First-principles data

C3 La2 Mn2 (space group No. 12) by DFT (r2SCAN) => absolute value of eQV_zz/h at the manganese nucleus 32.4 MHz, highest NQR transition frequency for Mn 9.30 MHz
Ca2 Co1 O6 Ti1 (space group No. 14) by r2SCAN+U => absolute value of eQV_zz/h at the cobalt nucleus 135 MHz, highest NQR transition frequency for Co 28.7 MHz, zz component of the Ti electric-field-gradient tensor in its principal axis system 0.40 ×10²¹ V/m², η_Q(Ti) 0.31, absolute value of eQV_zz/h at the titanium nucleus 2.41 MHz, highest NQR transition frequency for Ti 0.510 MHz
SrV(AsO4)2 (space group C2/m) by r2SCAN+U => absolute value of eQV_zz/h at the vanadium nucleus 9.05 MHz, highest NQR transition frequency for V 1.84 MHz, zz component of the As electric-field-gradient tensor in its principal axis system -7.17 ×10²¹ V/m², η_Q(As) 0.58, absolute value of eQV_zz/h at the arsenic nucleus 54.0 MHz, highest NQR transition frequency for As 28.5 MHz
Ge3 Ru2 Sr1 (space group No. 63) by DFT (r2SCAN) => absolute value of eQV_zz/h at the ruthenium nucleus 55.6 MHz, highest NQR transition frequency for Ru 15.3 MHz
CsInF4·2H2O (space group No. 15) by DFT (r2SCAN) => absolute value of eQV_zz/h at the indium nucleus 51.2 MHz, highest NQR transition frequency for In 8.37 MHz, zz component of the O electric-field-gradient tensor in its principal axis system -12.2 ×10²¹ V/m², η_Q(O) 0.61, absolute value of eQV_zz/h at the oxygen nucleus 7.55 MHz, highest NQR transition frequency for O 2.13 MHz
Mg1 Pd1 Sr1 Zn2 (space group No. 44) by DFT (r2SCAN) => absolute value of eQV_zz/h at the magnesium nucleus 2.38 MHz, highest NQR transition frequency for Mg 0.632 MHz, zz component of the Pd electric-field-gradient tensor in its principal axis system 5.93 ×10²¹ V/m², η_Q(Pd) 0.89, absolute value of eQV_zz/h at the palladium nucleus 94.6 MHz, highest NQR transition frequency for Pd 25.5 MHz
Al3 Mg3 Pt1 Sn2 (space group No. 189) by DFT (r2SCAN) => absolute value of eQV_zz/h at the aluminum nucleus 6.91 MHz, highest NQR transition frequency for Al 1.96 MHz, zz component of the Sn electric-field-gradient tensor in its principal axis system 2.58 ×10²¹ V/m², η_Q(Sn) 0.00
Ir5 Sc2 Si2 Zn1 (space group No. 127) by DFT (r2SCAN) => absolute value of eQV_zz/h at the zinc nucleus 2.37 MHz, highest NQR transition frequency for Zn 0.710 MHz, zz component of the Si electric-field-gradient tensor in its principal axis system -1.72 ×10²¹ V/m²
B1 N1 Ru1 Y1 (space group No. 129) by DFT (r2SCAN) => absolute value of eQV_zz/h at the nitrogen nucleus 0.329 MHz, highest NQR transition frequency for N 0.247 MHz
Ge1 La1 Sr1 (space group No. 62) by DFT (r2SCAN) => absolute value of eQV_zz/h at the lanthanum nucleus 46.4 MHz, highest NQR transition frequency for La 9.78 MHz, zz component of the Ge electric-field-gradient tensor in its principal axis system 3.69 ×10²¹ V/m², η_Q(Ge) 0.49, absolute value of eQV_zz/h at the germanium nucleus 17.5 MHz, highest NQR transition frequency for Ge 2.85 MHz
CaAu3Ga2 (space group P63/mmc) by DFT (r2SCAN) => absolute value of eQV_zz/h at the gallium nucleus 30.1 MHz, highest NQR transition frequency for Ga 15.0 MHz
Cu1 Ga2 Ti3 (space group No. 123) by DFT (r2SCAN) => absolute value of eQV_zz/h at the gallium nucleus 36.2 MHz, highest NQR transition frequency for Ga 18.1 MHz
Pd5 Sc1 Zn2 (space group No. 139) by DFT (r2SCAN) => absolute value of eQV_zz/h at the zinc nucleus 6.05 MHz, highest NQR transition frequency for Zn 1.82 MHz
Ca1 I4 Mn1 (space group No. 12) by r2SCAN+U+rVV10 => absolute value of eQV_zz/h at the manganese nucleus 4.23 MHz, highest NQR transition frequency for Mn 1.15 MHz
Mo2 O9 Sr3 Ti1 (space group No. 5) by r2SCAN+U => absolute value of eQV_zz/h at the molybdenum nucleus 4.23 MHz, highest NQR transition frequency for Mo 1.25 MHz
Cu1 Ni1 Rh1 Zr1 (space group No. 47) by DFT (r2SCAN) => absolute value of eQV_zz/h at the nickel nucleus 14.2 MHz, highest NQR transition frequency for Ni 8.03 MHz, zz component of the Rh electric-field-gradient tensor in its principal axis system -11.3 ×10²¹ V/m², η_Q(Rh) 0.06, zz component of the Cu electric-field-gradient tensor in its principal axis system 2.70 ×10²¹ V/m², η_Q(Cu) 0.76